| Compound | Symmetry | Method | Result |
|---|---|---|---|
| YScCTe | P-6m2, no. 187 | DFT (r2SCAN) | states at the Fermi level per eV per atom of its element (Y 4d) 0.16; states at the Fermi level per eV per atom of its element (Sc 3d) 0.21; states at the Fermi level per eV per atom of its element (C 2p) 0.037; states at the Fermi level per eV per atom of its element (Te 5s) 0.001; states at the Fermi level per eV per atom of its element (Te 5p) 0.13 |
| ScRuAl2 | P21/m | DFT (r2SCAN) | states at the Fermi level per eV per atom of its element (Sc 3d) 0.48; states at the Fermi level per eV per atom of its element (Ru 4d) 0.53; states at the Fermi level per eV per atom of its element (Al 3p) 0.26 |